DFT results

Within r2SCAN, GdSc3O6 (space group #166) is found to have a cell volume (hexagonal axes) of 369.3 Å³ and a number of formula units Z of 3. Within PET-MAD-S 1.6+D3(BJ) (machine-learned potential), HfZrSi2O8 (space group I-4m2) is found to have a unit-cell volume of 259.1 Å³ and a number of formula units Z of 2. Within AM05, Ti3Co3GeSi2 (space group #174) is found to have a volume of the unit cell of 114.8 Å³ and a number of atoms in the cell of 9. Within r2SCAN+D4, V3O7 (trivanadium heptaoxide) (space group #14) is found to have a cell volume of 609.2 Å³ and a number of atoms in the cell of 40. zinc-blende calcium monoselenide was studied in r2SCAN-L, where its unit cell volume (Z = 4) equals 278.7 Å³. HgTeO3 (mercuric tellurite) (space group #2) was studied in r2SCAN, where its volume of the unit cell (20 atoms) equals 318.0 Å³ and its volume per atom equals 15.90 Å³. ScRhPtAu (space group #47) was studied in HSE06, where its unit cell volume (Z = 1) equals 63.70 Å³ and its volume per atom equals 15.93 Å³. Sc3RhGaAl2Sn2 (space group Amm2) was studied in r2SCAN, where its volume of the conventional unit cell equals 349.2 Å³, its number of atoms in the cell equals 18 and its volume per atom equals 19.40 Å³. Cs2S5 (dicesium pentasulfide) (space group #12) was studied in HSE06, where its unit cell volume (Z = 2) equals 426.2 Å³. AgAu3Bi4O8 (space group #44) was studied in PBEsol, where its volume of the unit cell equals 563.6 Å³ and its number of atoms in the cell equals 32. La3Co4Al4 (space group #217) was studied in r2SCAN, where its cell volume V (Z = 2) equals 425.3 Å³ and its volume per atom equals 19.33 Å³. Within r2SCAN, Mg2CdO3 (space group #164) is found to have a conventional cell volume (6 atoms) of 63.24 Å³ and a volume per atom of 10.54 Å³. Within r2SCAN, ScP2 (space group #14) is found to have a unit-cell volume of 204.6 Å³, a number of formula units Z of 4 and a volume per atom of 17.05 Å³. Within BEEF-vdW, KZnN3O6 (space group #146) is found to have a conventional cell volume (hexagonal axes, Z = 3) of 438.9 Å³. AlMn (space group #221) was studied in PBEsol (remark: not the ground state), where its cell volume V equals 24.67 Å³, its number of atoms in the cell equals 2 and its volume per atom equals 12.34 Å³. Within PBEsol, Pb5Ge4Sn (space group #44) is found to have a volume of the conventional unit cell of 653.2 Å³ and a number of formula units Z of 2. Within r2SCAN, Pt3Tl4 (space group #166) is found to have a volume of the unit cell (hexagonal axes) of 484.7 Å³ and a number of formula units Z of 3. Within r2SCAN, coesite (silicon(IV) oxide) (space group #15) is found to have a unit cell volume of 549.9 Å³, a number of atoms in the cell of 48 and a volume per atom of 11.46 Å³. GdAgPb (space group P63/mmc) was studied in SevenNet-l3i5 (machine-learned potential), where its unit-cell volume equals 154.0 Å³, its number of atoms in the cell equals 6 and its volume per atom equals 25.66 Å³. Within HSE06+D3, HfTiZrS3Se3 (space group R3) is found to have a cell volume (hexagonal axes, 27 atoms) of 625.6 Å³. Within r2SCAN, YIrH6 (space group #166) is found to have a unit cell volume (hexagonal axes) of 200.5 Å³ and a number of formula units Z of 3. Within r2SCAN, Cs3Au3As2 (space group #166) is found to have a cell volume V (hexagonal axes, Z = 3) of 812.9 Å³ and a volume per atom of 33.87 Å³. ZrTaNb2N4 (space group #99) was studied in OFR2, where its volume of the conventional unit cell equals 87.44 Å³ and its number of atoms in the cell equals 8. Hf2ZrTi2N5 (space group Imm2) was studied in PET-OMat-S (machine-learned potential), where its unit-cell volume equals 220.4 Å³ and its number of formula units Z equals 2. Pt2SeI2 (space group #119) was studied in r2SCAN+D4, where its conventional cell volume equals 282.6 Å³ and its number of formula units Z equals 2. Within PBEsol, TaB (tantalum monoboride) (space group #63) is found to have a unit cell volume of 88.80 Å³ and a number of formula units Z of 4. Within PBEsol, In6P5As (space group #8) is found to have a volume of the conventional unit cell (24 atoms) of 620.1 Å³. Within PBE, sperrylite (platinum diarsenide) is found to have a volume of the unit cell (Z = 4) of 222.4 Å³. Within PET-OMat-S (machine-learned potential), Hf3GeO8 (space group Pmmm) is found to have a cell volume V of 144.7 Å³, a number of formula units Z of 1 and a volume per atom of 12.05 Å³. Within r2SCAN, K7Ta(SO4)6 (space group #148) is found to have a cell volume V (hexagonal axes, Z = 3) of 1862 Å³. GaSb(PO4)2 (space group C2) was studied in r2SCAN, where its volume of the conventional unit cell (Z = 2) equals 358.3 Å³. Within MACE-MPA-0 (machine-learned potential), Pt2Ni2SiGe3 (space group #6) is found to have a volume of the unit cell of 119.1 Å³, a number of formula units Z of 1 and a volume per atom of 14.89 Å³.